DFT results

[DFT-r2SCAN] La2CoInGa (No. 123): E_form = -0.41 eV atom⁻¹